DFT results

According to MS-PBEl, MoCo3Si4 in R3 has a conventional cell volume (hexagonal axes) of 282.7 Å³, a number of atoms in the cell of 24 and a volume per atom of 11.78 Å³.
According to DFT (LDA), Sb4Se3TeS2 in Pm has a cell volume V of 258.1 Å³ and a number of formula units Z of 1.